First-principles data

## Na₂LiPuI₆ (sodium lithium plutonium iodide) (R3)
r²SCAN+rVV10 results
conduction-band density-of-states effective mass: 12 m₀
conduction-band effective DOS at room temperature: 1.1e+21 cm^-3
energy difference from the first conduction band to the next with the same spin: 0.00 eV
spin splitting between the conduction band edges: 1.71 eV
m*_DOS,h: 17 m₀
effective density of states for holes at room temperature: 1.7e+21 cm^-3

## ZnBeTe2 (Cm)
r²SCAN+rVV10 results
conduction-band density-of-states effective mass: 1.2 m₀
conduction-band effective DOS at room temperature: 3.2e+19 cm^-3
energy separation to the next conduction band: 0.14 eV
valence-band hole effective mass: 0.55 m₀
m*_DOS,h: 0.67 m₀
effective density of states for holes at room temperature: 1.4e+19 cm^-3

## Ca₂BiF (calcium bismuth fluoride) (P4/nmm)
r2SCAN results
conduction-band density-of-states effective mass: 2.0 m₀
conduction-band effective DOS at room temperature: 6.9e+19 cm^-3
energy separation to the next conduction band: 0.18 eV
valence-band hole effective mass: 0.36 m₀
m*_DOS,h: 0.90 m₀
effective density of states for holes at room temperature: 2.2e+19 cm^-3

## LaNdCu₂O₄ (lanthanum neodymium copper oxide) (P-3m1)
r2SCAN results
conduction-band density-of-states effective mass: 2.3 m₀
conduction-band effective DOS at room temperature: 9e+19 cm^-3
energy separation to the next conduction band: 0.47 eV
valence-band hole effective mass: 3.1 m₀
m*_DOS,h: 9.6 m₀
effective density of states for holes at room temperature: 7.4e+20 cm^-3